In the lab, HgSO4 (Pmn21) shows a formation enthalpy of -704.2 kJ/mol (orthorhombic, 298 K). DFT (PBE) predicts that mercuric sulfate [Pmn21] has an enthalpy of formation of -0.98 eV atom⁻¹.
r2SCAN meta-GGA predicts that Sr4Zn6F19 [I23] has an average interband dielectric loss factor ε″ over the 800–2500 nm band of 0.43.
r2SCAN+rVV10 predicts that rhombohedral InSe (0001) with a CeO2 (111) overlayer has a separation work of 0.440 J/m2, a minimum distance across the interface d_min of 3.30 angstrom and an interface dipole (ID) of 0.303 eV.
r2SCAN with HSE06 band edges gives phosphorus-site sulfur in BaP10 [Cmc21] (Wyck. 4a, frac. coords. 0 0.19 0.58, most defect-favoring growth limit) (remark: further charges may be stable) a defect formation energy of the +1 charge state for EF at the valence band edge of -0.15 eV, a defect formation energy of the 0 charge state for EF at the valence band edge of 1.23 eV and a defect formation energy of the -1 charge state for EF at the valence band edge of 2.50 eV.
r2SCAN+U gives Li4NiPtO6 [C2] an average QTAIM charge of Li of 0.90 e, an average QTAIM charge of Ni of 1.51 e, an average QTAIM charge of Pt of 1.58 e and an average QTAIM charge of O of -1.12 e.
r2SCAN meta-GGA predicts that the (1 0 0) surface plane of Nb3Si [I-4] (terminated by Nb over Si) has an outward displacement of the outermost Nb atoms relative to the slab centre of -0.28 angstrom.
r2SCAN meta-GGA predicts that Li4Dy3ScSe8 [R-3m] has an electron band mass of 0.63 m_e.
r2SCAN+U+rVV10 gives Cs2PbFeBr6 [Immm] a first-neighbor distance r(Fe–Br) of 2.61 angstrom, a first-neighbor distance r(Pb–Br) of 2.95 angstrom and a first-neighbor distance r(Cs–Br) of 3.93 angstrom.
r2SCAN meta-GGA predicts that Zn2B2O5 [P-1] has an effective hole mass along a direction 7 degrees from the crystallographic b axis of 4.9 m_e, an effective mass of holes at 10° to the ab-plane normal of 5.0 m_e and a hole mass 13° off the bc-plane normal of 12 m_e.
r2SCAN meta-GGA predicts that SrAgGa2Sn [Imm2] has an abs. cross section per particle volume (small sphere in water, 400–700 nm) of 13 μm²/μm³ and an abs. cross section per particle volume (small sphere in water, 700–1350 nm) of 6.0 μm²/μm³.
r2SCAN meta-GGA gives Ca5Al2Sn [I4/mcm] a C11 of 54.6 GPa, a C12 of 21.1 GPa, a C13 of 23.2 GPa, a C33 of 40.7 GPa, a C44 of 24.4 GPa and a C66 of 30.5 GPa.
HISS+SOC predicts that the (1 1 0) surface plane of Pd3CuGa2 [P4/mmm] (8.8 Å thick) has a theoretical bandgap energy of 0.00 eV.
r2SCAN meta-GGA gives RhPdCu [P4/nmm] a shear modulus G of 74.1 GPa, a modulus of elasticity of 198 GPa, a negative ratio of transverse to axial strain of 0.34, a calculated density of 11.2 g/cm^3, a hydrostatic bulk modulus of 200 GPa and an A^U of 0.86.
r2SCAN+rVV10 predicts that R-3m YOF(0001) on Fm-3m ZrN(100) (remark: carriers leaked into the film; this method missed its lab check) has an out-of-plane high-frequency dielectric constant of the film of 3.11.
DFT (PBEsol) gives P2Te2O7 [C2/m] (remark: without LO-TO splitting) an ω_max(Γ) of 772 cm^-1.
r2SCAN meta-GGA gives RhBiP [P21/c] a reflectance at 450 nm of 55 %, a reflectance at 550 nm of 54 %, a reflectance at 633 nm of 52 % and a reflectance at 650 nm of 51 %.